Calculated properties

compound  symmetry  functional  remark  result
MnCrSrO4  #59  PBE+U  -  conventional cell volume (Z = 4) 373.8 Å³
Rh2O3(II)-type indium sesquioxide  -  MACE-MPA-0 (machine-learned potential)  -  conventional cell volume (20 atoms) 256.2 Å³
Cu2AlGaS2Se2  C2  MACE-MPA-0 (machine-learned potential)  -  conventional cell volume 330.6 Å³; number of formula units Z 2; volume per atom 20.66 Å³
ordered NaSn0.5Ge0.5P  #6  r2SCAN+rVV10  -  conventional cell volume 139.7 Å³; number of atoms in the cell 6
In2PSb  R3m  PET-OMat-S (machine-learned potential)  -  conventional cell volume (hexagonal axes, 12 atoms) 376.3 Å³
MoRu5Al4  P4/mmm  DFT-PBEsol  -  conventional cell volume (10 atoms) 134.3 Å³
sodium monoxide  #224  DFT-PBE  -  conventional cell volume 129.8 Å³; number of atoms in the cell 6; volume per atom 21.62 Å³
half-Heusler yttrium platinum antimonide  -  PW91  -  conventional cell volume (Z = 4) 288.9 Å³; volume per atom 24.08 Å³
Cu2SbCl  P3m1  PBE+D3(BJ)  -  conventional cell volume 263.4 Å³; number of formula units Z 3
Cu2ScYO4  #164  DFT (r2SCAN)  -  conventional cell volume (Z = 1) 112.3 Å³
AgIn2Sb  #38  PET-OMat-S (machine-learned potential)  -  conventional cell volume (8 atoms) 242.7 Å³
Zn2ScSe3F  #187  PET-OMat-S (machine-learned potential)  -  conventional cell volume 126.6 Å³; number of atoms in the cell 7
CdCl2-type nickel dichloride  #166  DFT (LDA)  -  conventional cell volume (hexagonal axes, Z = 3) 162.3 Å³
iron platinum  #221  MACE-MPA-0 (machine-learned potential)  not the ground state  conventional cell volume (2 atoms) 28.98 Å³; volume per atom 14.49 Å³
AlNiO2  #12  hybrid DFT (HSE06)  -  conventional cell volume (16 atoms) 158.2 Å³
Zn4Mg2S3Se3  #156  PET-MAD-S 1.6 (machine-learned potential)  -  conventional cell volume 266.3 Å³; number of formula units Z 1
Zn7Cu11Pd2  #123  DFT (r2SCAN)  -  conventional cell volume (20 atoms) 249.8 Å³
SnFeU  #189  PET-OMat-S (machine-learned potential)  -  conventional cell volume (Z = 3) 172.9 Å³
BaZnSbF  P4/nmm  DFT (r2SCAN)  -  conventional cell volume (Z = 2) 193.4 Å³
ordered Hf1.5Ti0.5Pt9In  #107  PET-OMAD-S (machine-learned potential)  -  conventional cell volume 751.3 Å³; number of atoms in the cell 48
FeAlO(PO4)  P21/c  r2SCAN+U  -  conventional cell volume (Z = 4) 409.9 Å³
Th2Au2Sn  Cmmm  DFT (r2SCAN)  -  conventional cell volume 249.4 Å³; number of formula units Z 2; volume per atom 24.94 Å³
HgPb3Se2Te2  #156  AM05  -  conventional cell volume (Z = 1) 316.8 Å³
Cu3SiTe4  #121  DFT (r2SCAN)  -  conventional cell volume (Z = 2) 409.4 Å³; volume per atom 25.59 Å³